Computed values

Within r²SCAN, Y2CuGa3 in P3m1 is found to have a plasma energy (a) of 2.9 eV and a plasma energy (c) of 1.4 eV. Within PBEsol with spin–orbit coupling, Li2AgSn2 in I41/amd is found to have a plasma energy of 4.3 eV, a root mean square Fermi speed of 0.78 ×10⁶ m/s, a coupling weighted logarithmic mean phonon energy of 12 meV, a coupling weighted root mean square phonon energy of 19 meV, a lambda times mean square phonon energy of 110 meV² and a phonon energy below which half of lambda lies of 15 meV. Within PBEsol with spin–orbit coupling, Ba5Al5Sn in P-6m2, No. 187 is found to have a plasma energy of 2.3 eV, a root mean square Fermi speed of 0.43 ×10⁶ m/s, a coupling weighted logarithmic mean phonon energy of 11 meV, a coupling weighted root mean square phonon energy of 16 meV, a lambda times mean square phonon energy of 87 meV² and a phonon energy below which half of lambda lies of 10 meV. Within r²SCAN, ordered NiGe0.5Si0.5 in Pmn2_1, No. 31 is found to have a plasma energy of 5.3 eV, a root mean square Fermi speed of 0.72 ×10⁶ m/s, a states of both spins at Fermi level of 0.26 per eV per atom, an electron phonon coupling lambda of 0.24, a transport electron phonon coupling of 0.28 and a phonon energy below which half of the transport coupling lies of 18 meV. Ti4AlCN2 in P6_3/mmc, No. 194 was studied in r²SCAN, where its plasma energy equals 2.1 eV, its root mean square Fermi speed equals 0.21 ×10⁶ m/s, its states of both spins at Fermi level equals 0.41 per eV per atom, its electron phonon coupling lambda equals 0.45, its transport electron phonon coupling equals 0.44 and its phonon energy below which half of the transport coupling lies equals 37 meV. Within r²SCAN, trimolybdenum phosphide in I-42m, No. 121 is found to have a plasma energy of 2.7 eV, a root mean square Fermi speed of 0.23 ×10⁶ m/s, a states of both spins at Fermi level of 0.75 per eV per atom, an electron phonon coupling lambda of 0.94, a transport electron phonon coupling of 0.93 and a phonon energy below which half of the transport coupling lies of 19 meV. Within GGA-PBEsol, Ni8Ge in I4/mmm, No. 139 is found to have a plasma energy (carriers by spin, majority) of 4.0 eV, a states at Fermi level (carriers by spin, majority) of 0.27 per eV per atom, an electron phonon coupling lambda (carriers by spin, majority) of 0.087, a transport electron phonon coupling (carriers by spin, majority) of 0.10, a plasma energy (carriers by spin, minority) of 3.2 eV and a states at Fermi level (carriers by spin, minority) of 0.84 per eV per atom. EuCuSn2 in Cmcm, No. 63 was studied in GGA-PBEsol, where its plasma energy (carriers by spin, each) equals 2.1 eV, its states at Fermi level (carriers by spin, each) equals 0.28 per eV per atom, its electron phonon coupling lambda (carriers by spin, each) equals 0.33 and its transport electron phonon coupling (carriers by spin, each) equals 0.34. Ti2NbC in C2/m was studied in r²SCAN, where its plasma energy equals 4.2 eV, its root mean square Fermi speed equals 0.35 ×10⁶ m/s, its states of both spins at Fermi level equals 0.79 per eV per atom, its electron phonon coupling lambda equals 0.66, its transport electron phonon coupling equals 0.76 and its phonon energy below which half of the transport coupling lies equals 15 meV. Within r²SCAN, platinum monoboride in P-3m1, No. 164 is found to have a plasma energy of 3.3 eV, a root mean square Fermi speed of 0.74 ×10⁶ m/s, a coupling weighted logarithmic mean phonon energy of 12 meV, a coupling weighted root mean square phonon energy of 35 meV, a lambda times mean square phonon energy of 140 meV² and a phonon energy below which half of lambda lies of 9.8 meV. CeRh3 in Pm-3m, No. 221 was studied in PBEsol with spin–orbit coupling, where its plasma energy equals 5.5 eV, its root mean square Fermi speed equals 0.48 ×10⁶ m/s, its coupling weighted logarithmic mean phonon energy equals 15 meV, its coupling weighted root mean square phonon energy equals 16 meV, its lambda times mean square phonon energy equals 78 meV² and its phonon energy below which half of lambda lies equals 16 meV. Within r²SCAN, YPdAl4Ge2 in R-3m, No. 166 is found to have a plasma energy of 3.7 eV, a root mean square Fermi speed of 0.72 ×10⁶ m/s, a states of both spins at Fermi level of 0.20 per eV per atom, an electron phonon coupling lambda of 0.23, a transport electron phonon coupling of 0.24 and a phonon energy below which half of the transport coupling lies of 21 meV.